Crystal; Symmetry; System; measured; Theory; Remark; Result
Sb; Pm-3m; -; -; r2SCAN+rVV10; -; "ωp 10.97 eV; Fermi velocity vF (rms) 16.9 ×10⁵ m/s; λ × ρ0 7.08 ×10⁻¹⁶ Ω m²"
Ba4AgAu2Bi; R-3m; on the lattice of Ca4AgAu2Bi; -; DFT-r2SCAN; -; "mean nearest-neighbour distance 3.151 Å; average distance from the Ba site to its 14 nearest neighbors 3.485 Å"
beta-Ga2O3; C2/m; -; static permittivity = 10 (approximate); DFT-PBEsol; -; static relative permittivity 11.9
Ni3GaGe3 (nickel gallium germanide); R-3; -; -; DFT-r2SCAN; -; "ωp 4.15 eV; Fermi velocity vF (rms) 6.31 ×10⁵ m/s; λ × ρ0 19.0 ×10⁻¹⁶ Ω m²; ħω_p,min 3.78 eV; ωp,max 4.79 eV; ρλ product along the best axis 14.0 ×10⁻¹⁶ Ω m²"
Sr-Rh-Ga compound Sr2Rh2Ga; C2/c; -; -; DFT-r2SCAN; -; "ωp 2.95 eV; Fermi velocity vF (rms) 4.49 ×10⁵ m/s; λ × ρ0 27.1 ×10⁻¹⁶ Ω m²; ħω_p,min 2.72 eV; ωp,max 3.29 eV; ρλ product along the best axis 22.4 ×10⁻¹⁶ Ω m²"
Cs4NaU3O12 (cesium sodium uranium oxide); Im-3m; -; -; DFT-r2SCAN; -; "number of electrons in occupied 5p states per Cs atom 5.9; mean energy of the filled cesium 5p states measured from the Fermi level -6.30 eV; number of electrons in occupied 6d states per U atom 1.7; mean energy of the filled uranium 6d states measured from the Fermi level -3.11 eV; number of electrons in occupied 5f states per U atom 2.5; mean energy of the filled uranium 5f states measured from the Fermi level -1.79 eV"
C32H20B2F20P2; P-1; -; -; r2SCAN+rVV10; -; "mean atoms-in-molecules (AIM) basin volume for C 8.8 Å³; mean atoms-in-molecules (AIM) basin volume for H 6.1 Å³; mean atoms-in-molecules (AIM) basin volume for B 4.4 Å³; mean atoms-in-molecules (AIM) basin volume for P 13.2 Å³; mean atoms-in-molecules (AIM) basin volume for F 15.0 Å³"
Y-Au-Zn-Al compound Y2Au4Zn3Al; P-4m2; -; -; DFT-r2SCAN; elastically unstable; crystal density 10.2 g/cm³
Li2ZnGeS4; Pc; -; -; DFT-r2SCAN; -; ΔEf -1.04 eV per atom
monoclinic WO2; -; -; -; r2SCAN+U; -; net spin moment 0.00 μB/atom
PrIr2B2 (praseodymium iridium boride); Fddd; -; -; DFT-r2SCAN; -; N(EF) including spin-orbit coupling 0.40 per eV per atom
Co-Ir compound Co2Ir; Pnma; -; -; DFT-r2SCAN; -; "spontaneous magnetization 1.51 T; DOS spin polarization at EF -55 %"